Calculated properties

crystal	symmetry	method	remark	result
monoclinic CrYF<sub>7</sub>	P2<sub>1</sub>	PBE+U	another spin order may be lower	total magnetic moment per formula unit 2.00 μB
cubic AlKCs<sub>2</sub>Cl<sub>6</sub>	Fm-3m	r2SCAN+rVV10	-	net magnetisation 0.00 μB per formula unit
BeCr3O6	Pmn21	HSE06	-	magnetic moment 8.0 μB per formula unit
monoclinic Bi<sub>2</sub>Mg	C2/m	r2SCAN+rVV10	-	net moment per formula unit 0.00 μB
orthorhombic NbO<sub>2</sub>I	Pnma	r2SCAN+D4	-	net magnetic moment 0.00 μB/formula unit
Cu2HgSiTe4	Pmn21	r2SCAN	-	magnetic moment 0.00 μB/formula unit
rhombohedral PtMg<sub>2</sub>Te	R-3m	r2SCAN+rVV10	-	net magnetisation 0.00 μB per formula unit
Ba2Sr6PdPt	Fm-3m	r2SCAN	-	M<sub>tot</sub> per f.u. 0.63 Bohr magnetons
orthorhombic GeSb<sub>2</sub>Se<sub>5</sub>	Pnma	r2SCAN+rVV10	-	net magnetic moment 0.00 μB per formula unit
trigonal InAg<sub>2</sub>Gd<sub>3</sub>	P-3m1	r2SCAN	-	total magnetic moment 22.82 μB/formula unit
monoclinic ReLaBa<sub>2</sub>O<sub>6</sub>	P2<sub>1</sub>	r2SCAN	-	total spin moment per formula unit 0.00 μB
rhombohedral NbLa<sub>3</sub>S<sub>5</sub>	R-3	r2SCAN+rVV10	-	total magnetic moment 0.00 μB/formula unit
monoclinic RhSeSO<sub>8</sub>	Cm	LDA	another spin order may be lower	total spin moment 0.98 μB per formula unit
tetragonal Zn<sub>2</sub>TeS	I-42d	r2SCAN	-	total spin moment per formula unit 0.00 μB
double perovskite CaSr<sub>2</sub>TeO<sub>6</sub>	-	r2SCAN+rVV10	-	net magnetic moment 0.00 μB/formula unit
Fe2CoPt6Ni3	C2/m	PBEsol+SOC	another spin order may be lower	M<sub>tot</sub> per f.u. 12.63 Bohr magnetons